DFT-HSE06 gives the (010) surface of monoclinic PZT 75/25 (Pb4Zr3TiO12) in Cm (a half-occupied layer of Pb2Zr2O2 termination above O, from the bulk band edges) a CBM depth below vacuum of 1.5 eV.
DFT-r2SCAN gives the (10-11) surface of trigonal SrRh2O6 in P-31m (2 O termination above Rh, from the bulk band edges) a CBM depth below vacuum of 5.7 eV.
DFT-r2SCAN gives the (10-10) surface of trigonal CaCd2P2 in P-3m1 (a half-occupied layer of Ca termination above CdP, from the bulk band edges) a CBM depth below vacuum of 1.9 eV.
DFT-HSE06 gives the (11-20) surface of rhombohedral LiLuTe2 in R-3m (film thickness 18.9 Å) a CBM depth below vacuum of 3.5 eV.
DFT-r2SCAN gives the (112) surface of orthorhombic gallium vanadate (GaVO4) in Cmcm (2 O termination above O, from the bulk band edges) a CBM depth below vacuum of 4.8 eV.
r2SCAN+D3(BJ) gives the (100) surface of tetragonal Rb2PdH4 in P42/mnm (film thickness 8.7 Å) a CBM depth below vacuum of 1.4 eV.
DFT-HSE06 predicts that the (110) surface of pyrite-type ruthenium disulfide (S termination above Ru2S2, from the bulk band edges) has a CBM depth below vacuum of 4.4 eV.
r2SCAN+U gives the (10-14) surface of rhombohedral ZnMn3O7 in R-3 (a half-occupied layer of O termination above O, a half-occupied layer of Zn, Mn, a half-occupied layer of O and Mn, from the bulk band edges) a CBM depth below vacuum of 5.0 eV.